HfAgTlS3 (P2_1/m, monoclinic) / r²SCAN / Hf NQCC (absolute value) 761 MHz / Hf NQR frequency ν_NQR (highest line) 146 MHz
AlMoSc (Imma, orthorhombic) / r²SCAN / Mo NQCC (absolute value) 4.68 MHz / Mo NQR frequency ν_NQR (highest line) 1.39 MHz / aluminum electric field gradient (V_zz) 3.71 ×10²¹ V/m² / EFG asymmetry parameter η at the Al site 0.78 / Al NQCC (absolute value) 13.1 MHz / Al NQR frequency ν_NQR (highest line) 3.61 MHz
Rb2SrPbSb2 (Ibam) / r2SCAN+rVV10 / Sb NQCC (absolute value) 244 MHz / Sb NQR frequency ν_NQR (highest line) 64.6 MHz
ZnAuCaSi2 (I-4m2, tetragonal) / r²SCAN / Zn NQCC (absolute value) 9.88 MHz / Zn NQR frequency ν_NQR (highest line) 2.96 MHz
NiMn2I6 (C2/m) / r2SCAN+U+rVV10 / Mn NQCC (absolute value) 2.02 MHz / Mn NQR frequency ν_NQR (highest line) 0.604 MHz
NiAs-type titanium monoarsenide (P6_3/mmc, hexagonal) / r²SCAN / As NQCC (absolute value) 12.5 MHz / As NQR frequency ν_NQR (highest line) 6.27 MHz
GaInZr4C2 (P-6m2, hexagonal) / r²SCAN / Ga NQCC (absolute value) 72.9 MHz / Ga NQR frequency ν_NQR (highest line) 36.4 MHz / carbon electric field gradient (V_zz) 0.21 ×10²¹ V/m² / EFG asymmetry parameter η at the C site 0.00
TcNbO4 (I4_1md, tetragonal) / r²SCAN / Tc NQCC (absolute value) 2.89 MHz / Tc NQR frequency ν_NQR (highest line) 0.481 MHz
C12H25Cl3CuN4 (R3, rhombohedral) / r2SCAN+rVV10 / Cl NQCC (absolute value) 19.1 MHz / Cl NQR frequency ν_NQR (highest line) 9.63 MHz
V2SrBa2O8 (R-3m, rhombohedral) / r²SCAN / Sr NQCC (absolute value) 80.0 MHz / Sr NQR frequency ν_NQR (highest line) 13.3 MHz / vanadium electric field gradient (V_zz) -0.47 ×10²¹ V/m² / EFG asymmetry parameter η at the V site 0.00 / V NQCC (absolute value) 0.585 MHz / V NQR frequency ν_NQR (highest line) 0.125 MHz
PuK2I4Br2 (C2/m, monoclinic) / r2SCAN+U / I NQCC (absolute value) 287 MHz / I NQR frequency ν_NQR (highest line) 83.1 MHz / bromine electric field gradient (V_zz) 8.90 ×10²¹ V/m² / EFG asymmetry parameter η at the Br site 0.09 / Br NQCC (absolute value) 66.4 MHz / Br NQR frequency ν_NQR (highest line) 33.2 MHz
MgPd14Zn (P4/mmm) / r²SCAN / Zn NQCC (absolute value) 0.554 MHz / Zn NQR frequency ν_NQR (highest line) 0.166 MHz
CuCs2AsO4 (P2_1/m, monoclinic) / r²SCAN / As NQCC (absolute value) 49.1 MHz / As NQR frequency ν_NQR (highest line) 27.3 MHz
InZrCl5 (C2/c) / r2SCAN+rVV10 / Zr NQCC (absolute value) 69.2 MHz / Zr NQR frequency ν_NQR (highest line) 20.3 MHz
RhInBa3O6 (R-3c, rhombohedral) / r²SCAN / O NQCC (absolute value) 4.02 MHz / O NQR frequency ν_NQR (highest line) 1.08 MHz
InBaKAs2 (C2/m, monoclinic) / r2SCAN+rVV10 / Ba NQCC (absolute value) 67.6 MHz / Ba NQR frequency ν_NQR (highest line) 34.2 MHz / indium electric field gradient (V_zz) -5.02 ×10²¹ V/m² / EFG asymmetry parameter η at the In site 0.25 / In NQCC (absolute value) 93.7 MHz / In NQR frequency ν_NQR (highest line) 15.5 MHz
Tl4OBrF (P2_1/m, monoclinic) / r2SCAN+rVV10 / Br NQCC (absolute value) 49.1 MHz / Br NQR frequency ν_NQR (highest line) 24.6 MHz / fluorine electric field gradient (V_zz) 2.36 ×10²¹ V/m² / EFG asymmetry parameter η at the F site 0.22
NbTiCrO6 (P4_2nm, tetragonal) / r2SCAN+U / Ti NQCC (absolute value) 10.5 MHz / Ti NQR frequency ν_NQR (highest line) 2.19 MHz / niobium electric field gradient (V_zz) -5.31 ×10²¹ V/m² / EFG asymmetry parameter η at the Nb site 0.46 / Nb NQCC (absolute value) 41.1 MHz / Nb NQR frequency ν_NQR (highest line) 6.73 MHz
HfCu2Zn3 (P63/mmc) / r²SCAN / Cu NQCC (absolute value) 2.59 MHz / Cu NQR frequency ν_NQR (highest line) 1.30 MHz
GaCrIr2 (P4/mmm, tetragonal) / r²SCAN / Ga NQCC (absolute value) 13.2 MHz / Ga NQR frequency ν_NQR (highest line) 6.62 MHz
ScMg14In (P4/mmm) / r²SCAN / In NQCC (absolute value) 20.6 MHz / In NQR frequency ν_NQR (highest line) 3.44 MHz
Cr2GdSi2 (I4/mmm, tetragonal) / r²SCAN / Cr NQCC (absolute value) 7.22 MHz / Cr NQR frequency ν_NQR (highest line) 3.61 MHz / silicon electric field gradient (V_zz) 2.10 ×10²¹ V/m² / EFG asymmetry parameter η at the Si site 0.29
RuZrSi (Pnma, orthorhombic) / r²SCAN / Ru NQCC (absolute value) 58.4 MHz / Ru NQR frequency ν_NQR (highest line) 16.2 MHz / silicon electric field gradient (V_zz) 1.67 ×10²¹ V/m² / EFG asymmetry parameter η at the Si site 0.34
TiTa2Ru3 (P4/mmm) / r²SCAN / Ta NQCC (absolute value) 167 MHz / Ta NQR frequency ν_NQR (highest line) 35.7 MHz